{"compound": "MnGe2", "space_group": "I4/mcm", "method": "r2SCAN", "interband ε2 (0.5 eV)": 87, "interband ε2 (0.75 eV)": 54, "interband ε2 (1 eV)": 43, "interband ε2 (1.25 eV)": 31, "interband ε2 (1.5 eV)": 28, "interband ε2 (2 eV)": 26}
{"compound": "tetragonal CoAgAl2", "space_group": "P4/mmm, no. 123", "method": "r2SCAN", "interband ε2 (3 eV)": 14, "interband ε2 (5 eV)": 10}
{"compound": "PdGeAs4", "space_group": "P21/c", "method": "r2SCAN", "interband ε2 (0.5 eV)": 25, "interband ε2 (0.75 eV)": 33, "interband ε2 (1 eV)": 34, "interband ε2 (1.25 eV)": 33, "interband ε2 (1.5 eV)": 34, "interband ε2 (2 eV)": 30}
{"compound": "monoclinic ZrCo2B2", "space_group": "P21/m, no. 11", "method": "r2SCAN", "interband ε2 (0.5 eV)": 73, "interband ε2 (0.75 eV)": 43, "interband ε2 (1 eV)": 39, "interband ε2 (1.25 eV)": 33, "interband ε2 (1.5 eV)": 31, "interband ε2 (2 eV)": 24}
{"compound": "MgNiAl4", "space_group": "Pmma", "method": "r2SCAN", "interband ε2 (0.5 eV)": 35, "interband ε2 (0.75 eV)": 45, "interband ε2 (1 eV)": 52, "interband ε2 (1.25 eV)": 42, "interband ε2 (1.5 eV)": 40, "interband ε2 (2 eV)": 40}
{"compound": "tetragonal LaYSn", "space_group": "I4/mmm, no. 139", "method": "r2SCAN", "interband ε2 (3 eV)": 10, "interband ε2 (5 eV)": 8.3}
{"compound": "monoclinic Y4CI5", "space_group": "C2/m, no. 12", "method": "r2SCAN+rVV10", "interband ε2 (3 eV)": 2.5, "interband ε2 (5 eV)": 5.0}
{"compound": "Sr2ZnIn", "space_group": "P4/mmm", "method": "r2SCAN", "interband ε2 (3 eV)": 4.5, "interband ε2 (5 eV)": 5.3}
{"compound": "orthorhombic Rb4Au3Cd", "space_group": "Pmm2, no. 25", "method": "r2SCAN", "interband ε2 (3 eV)": 5.0, "interband ε2 (5 eV)": 3.0}
{"compound": "RhGeS3", "space_group": "P21/m", "method": "r2SCAN+rVV10", "interband ε2 (0.5 eV)": 4.5, "interband ε2 (0.75 eV)": 8.0, "interband ε2 (1 eV)": 7.6, "interband ε2 (1.25 eV)": 9.3, "interband ε2 (1.5 eV)": 17, "interband ε2 (2 eV)": 15}
{"compound": "Ta5Ni", "space_group": "C2/m", "method": "r2SCAN", "interband ε2 (3 eV)": 15, "interband ε2 (5 eV)": 13}
{"compound": "orthorhombic NbVMo3", "space_group": "Cmcm, no. 63", "method": "r2SCAN", "interband ε2 (3 eV)": 20, "interband ε2 (5 eV)": 17}
{"compound": "Ir2Si", "space_group": "Fm-3m", "method": "r2SCAN", "interband ε2 (0.5 eV)": 35, "interband ε2 (0.75 eV)": 45, "interband ε2 (1 eV)": 15, "interband ε2 (1.25 eV)": 7.6, "interband ε2 (1.5 eV)": 4.8, "interband ε2 (2 eV)": 8.0}
{"compound": "tetragonal Pd7AlP2Te2", "space_group": "I4/mmm, no. 139", "method": "r2SCAN", "interband ε2 (3 eV)": 8.7, "interband ε2 (5 eV)": 4.7}
{"compound": "GaZrSe", "space_group": "I4/mmm", "method": "r2SCAN", "interband ε2 (3 eV)": 14, "interband ε2 (5 eV)": 11}
{"compound": "orthorhombic Y7In3N2", "space_group": "Cmmm, no. 65", "method": "r2SCAN", "interband ε2 (3 eV)": 11, "interband ε2 (5 eV)": 7.4}
{"compound": "rhombohedral BaRh6Ga12", "space_group": "R-3m, no. 166", "method": "r2SCAN", "interband ε2 (3 eV)": 13, "interband ε2 (5 eV)": 9.4}
{"compound": "monoclinic YSbAs2", "space_group": "Pm, no. 6", "method": "r2SCAN+rVV10", "interband ε2 (3 eV)": 17, "interband ε2 (5 eV)": 9.5}
{"compound": "hexagonal InNb6Te8", "space_group": "P-6, no. 174", "method": "r2SCAN", "interband ε2 (3 eV)": 14, "interband ε2 (5 eV)": 12}
{"compound": "hexagonal LaNi2Ag3", "space_group": "P6/mmm, no. 191", "method": "r2SCAN", "interband ε2 (0.5 eV)": 122, "interband ε2 (0.75 eV)": 72, "interband ε2 (1 eV)": 40, "interband ε2 (1.25 eV)": 28, "interband ε2 (1.5 eV)": 20, "interband ε2 (2 eV)": 17}
{"compound": "hexagonal W4Cr3", "space_group": "P6/mmm, no. 191", "method": "r2SCAN", "interband ε2 (0.5 eV)": 90, "interband ε2 (0.75 eV)": 60, "interband ε2 (1 eV)": 54, "interband ε2 (1.25 eV)": 48, "interband ε2 (1.5 eV)": 34, "interband ε2 (2 eV)": 29}
{"compound": "ErMg2 Laves phase", "method": "r2SCAN", "interband ε2 (0.5 eV)": 121, "interband ε2 (0.75 eV)": 60, "interband ε2 (1 eV)": 34, "interband ε2 (1.25 eV)": 17, "interband ε2 (1.5 eV)": 9.7, "interband ε2 (2 eV)": 9.0}
{"compound": "orthorhombic Y5Ga2Si2", "space_group": "Cmce, no. 64", "method": "r2SCAN", "interband ε2 (3 eV)": 10, "interband ε2 (5 eV)": 7.7}
{"compound": "hexagonal ThGaAl", "space_group": "P-6m2, no. 187", "method": "r2SCAN", "interband ε2 (3 eV)": 18, "interband ε2 (5 eV)": 8.9}
{"compound": "hcp lead", "space_group": "P63/mmc, no. 194", "method": "r2SCAN", "interband ε2 (3 eV)": 9.6, "interband ε2 (5 eV)": 2.2}
{"compound": "tetragonal YScZn2", "space_group": "P4/mmm, no. 123", "method": "r2SCAN", "interband ε2 (0.5 eV)": 30, "interband ε2 (0.75 eV)": 16, "interband ε2 (1 eV)": 12, "interband ε2 (1.25 eV)": 20, "interband ε2 (1.5 eV)": 20, "interband ε2 (2 eV)": 17}
{"compound": "monoclinic Rh5IrB4", "space_group": "C2/m, no. 12", "method": "r2SCAN", "interband ε2 (0.5 eV)": 80, "interband ε2 (0.75 eV)": 42, "interband ε2 (1 eV)": 25, "interband ε2 (1.25 eV)": 23, "interband ε2 (1.5 eV)": 23, "interband ε2 (2 eV)": 16}
{"compound": "B2 VRu", "space_group": "Pm-3m, no. 221", "method": "r2SCAN", "interband ε2 (0.5 eV)": 37, "interband ε2 (0.75 eV)": 25, "interband ε2 (1 eV)": 24, "interband ε2 (1.25 eV)": 29, "interband ε2 (1.5 eV)": 30, "interband ε2 (2 eV)": 33}
{"compound": "Zr3Cu4Al2", "space_group": "C2/m", "method": "r2SCAN", "interband ε2 (3 eV)": 12, "interband ε2 (5 eV)": 11}
{"compound": "monoclinic PdCu4Au", "space_group": "P21/m, no. 11", "method": "r2SCAN", "interband ε2 (0.5 eV)": 46, "interband ε2 (0.75 eV)": 39, "interband ε2 (1 eV)": 31, "interband ε2 (1.25 eV)": 20, "interband ε2 (1.5 eV)": 15, "interband ε2 (2 eV)": 12}
{"compound": "tetragonal CrFe2Ni", "space_group": "I4/mmm, no. 139", "method": "r2SCAN", "interband ε2 (0.5 eV)": 14, "interband ε2 (0.75 eV)": 11, "interband ε2 (1 eV)": 20, "interband ε2 (1.25 eV)": 30, "interband ε2 (1.5 eV)": 38, "interband ε2 (2 eV)": 33}
{"compound": "monoclinic CaAgSn2S4", "space_group": "P2/m, no. 10", "method": "r2SCAN", "interband ε2 (0.5 eV)": 7.5, "interband ε2 (0.75 eV)": 11, "interband ε2 (1 eV)": 5.6, "interband ε2 (1.25 eV)": 0.40, "interband ε2 (1.5 eV)": 0.85, "interband ε2 (2 eV)": 6.8}